DFT results

We ran r2SCAN+U on Cr1 La1 O6 Ru1 (#2) and found that its conventional cell volume (18 atoms) is 233.1 Å³ and its volume per atom is 12.95 Å³.
We ran GGA-PBEsol on Cl6 In1 Ni1 Rb1 (#149) and found that its cell volume is 255.7 Å³ and its number of formula units Z is 1.
When Pd3 Pt3 Si1 Y2 (#1) is calculated with r²SCAN, the unit cell volume (9 atoms) is 158.1 Å³ and the volume per atom is 17.57 Å³.
We ran MACE-MPA-0 (machine-learned potential) on Cr3 Si1 (#223) and found that its unit-cell volume is 91.13 Å³ and its number of formula units Z is 2.
When In5 Rh6 Ta1 (#123) is calculated with r²SCAN, the conventional cell volume (12 atoms) is 196.7 Å³.
We ran r2SCAN+U on O4 W1 Y1 (#13) and found that its unit cell volume (12 atoms) is 146.4 Å³.
When Ba2 Sc1 Sr1 (#99) is calculated with rev-vdW-DF2, the unit cell volume (Z = 1) is 185.7 Å³.
We ran r2SCAN-L on Ga1 Hf1 Pd2 (#225) and found that its unit cell volume (16 atoms) is 263.2 Å³.
When Ag1 Au1 Pd2 Sn1 (#156) is calculated with GGA-PBEsol, the unit cell volume is 91.97 Å³ and the number of formula units Z is 1.
When As5 Ga1 Ni6 (#59) is calculated with r2SCAN+rVV10, the unit cell volume is 331.7 Å³ and the number of atoms in the cell is 24.
When N1 Ti1 is calculated with AM05, the cell volume V (Z = 4) is 74.43 Å³.
When Ga2AlN2As (P3m1) is calculated with PET-MAD-S 1.6 (machine-learned potential), the unit cell volume (Z = 2) is 170.7 Å³.